Simulation summary

| formula | space group | system | functional | RPA-corrected E_f(V_X) for the most electronegative element X [eV] |
|---|---|---|---|---|
| tetragonal HfSiO₄ | I4₁/amd, tetragonal | neutral O vacancy defect | r2SCAN with the RPA's correction | 6.28 |